First-principles data

BaBe2N2 in I4/mcm / r²SCAN (remark: doubtful: two programs disagree under PBEsol) / α_⊥c(300 K): -0.387 ×10⁻⁶ K⁻¹